First-principles data

r2SCAN meta-GGA gives NbTaS₅ (P4/nmm) (remark: doubtful: it relaxed to a cell whose proportions differ from the given one's by over 8%) a volume of the unit cell of 383.1 Å³ and a number of atoms in the cell of 14. r2SCAN+rVV10 predicts that SnPbS₂ (Pmc2₁) has a unit cell volume of 201.7 Å³ and a number of atoms in the cell of 8. DFT (PBEsol) predicts that ordered AlSb₀.₅As₀.₅ (P4̄m2) (remark: doubtful) has a unit cell volume of 104.0 Å³ and a number of atoms in the cell of 4. DFT-LDA gives Mg₂BaAs₂ (C2/m) a cell volume V of 256.7 Å³ and a number of atoms in the cell of 10. r2SCAN meta-GGA predicts that RuPdK₂O₆ (Imma) has a unit-cell volume of 548.4 Å³, a number of atoms in the cell of 40 and a volume per atom of 13.71 Å³. r2SCAN meta-GGA predicts that HgZn₃S₃Te (Amm2) has a unit cell volume of 371.5 Å³ and a number of atoms in the cell of 16. r2SCANh predicts that lithium selenogallate (Pna2₁) has a unit-cell volume of 373.6 Å³, a number of formula units Z of 4 and a volume per atom of 23.35 Å³. DFT (PBE) predicts that cubic perovskite potassium nickel trifluoride has a cell volume (5 atoms) of 66.90 Å³. r2SCAN meta-GGA gives GeCu₂O₄ (C2/c) a unit cell volume of 303.3 Å³ and a number of atoms in the cell of 28. rVV10 predicts that UAs₂O₆ (C2/m) has a conventional cell volume (18 atoms) of 255.5 Å³. DFT (PBE) gives Co₇Mo₃Nb₃ (R3m) a volume of the conventional unit cell (hexagonal axes) of 513.4 Å³ and a number of formula units Z of 3. DFT (PBE) gives ordered Ta₀.₅Nb₀.₅Ru (P4/mmm) a unit cell volume of 64.32 Å³ and a number of atoms in the cell of 4. r2SCAN meta-GGA predicts that GaCoMn₃ (P2₁3) has a unit cell volume of 266.6 Å³, a number of formula units Z of 4 and a volume per atom of 13.33 Å³. BEEF-vdW predicts that Cd4P2I3 (Pbca) has a cell volume V (72 atoms) of 2227 Å³. revPBE predicts that layered lithium cobaltate (R3̄m) has a conventional cell volume (hexagonal axes, Z = 3) of 101.6 Å³. r2SCAN meta-GGA predicts that NbEu₃O₆ (P2₁/c) has a volume of the unit cell (20 atoms) of 286.0 Å³.